[PBE+U] Cu2V3BiO8 [P-1, #2]: volume of the conventional unit cell = 338.5 Å³, number of formula units Z = 2
[DFT (r2SCAN)] Li5Zn2Ni3In5O15 [C2, #5]: volume of the conventional unit cell (60 atoms) = 612.6 Å³
[r2SCAN+rVV10] Sc3Si4Bi3 [Pmm2]: volume of the conventional unit cell = 1766 Å³, number of formula units Z = 8
[r2SCAN+U+rVV10] RaFeBr4 [I4122]: volume of the conventional unit cell (Z = 4) = 940.3 Å³
[r2SCAN+rVV10] CTe2 [P63/mmc]: volume of the conventional unit cell = 124.7 Å³, number of atoms in the cell = 6
[DFT (PBEsol)] CrNi3S4 [P-43m, #215]: volume of the conventional unit cell = 134.7 Å³, number of atoms in the cell = 8
[vdW-DF3-opt1] BaPdGa [P-6m2]: volume of the conventional unit cell (3 atoms) = 78.38 Å³
[DFT (PBEsol)] TaNi5Zn2 [I4/mmm]: volume of the conventional unit cell (Z = 2) = 187.0 Å³, volume per atom = 11.69 Å³
[hybrid DFT (HSE06)] HfRhPtMg [I-4m2, #119]: volume of the conventional unit cell (8 atoms) = 130.3 Å³, volume per atom = 16.28 Å³
[DFT (PBEsol)] HgSiSe [Pmn21]: volume of the conventional unit cell = 131.9 Å³, number of atoms in the cell = 6, volume per atom = 21.99 Å³
[DFT (PBEsol)] ilmenite-type LiNbO3: volume of the conventional unit cell (hexagonal axes) = 331.5 Å³, number of atoms in the cell = 30
[r2SCAN+rVV10] RbK3In2Br6 [C2/m]: volume of the conventional unit cell = 864.5 Å³, number of formula units Z = 2
[DFT (r2SCAN)] PtNi5 [Cmmm, #65]: volume of the conventional unit cell (Z = 2) = 137.2 Å³
[MACE-MPA-0 (machine-learned potential)] Au2Co2TeO6 [C2/m]: volume of the conventional unit cell = 326.6 Å³, number of atoms in the cell = 22
[MS-PBEl] Al2SiSe [I-42d, #122]: volume of the conventional unit cell = 381.3 Å³, number of atoms in the cell = 16
[EAM (force field)] Mo2Co3Pt3 [P-4m2, #115]: volume of the conventional unit cell (Z = 1) = 109.7 Å³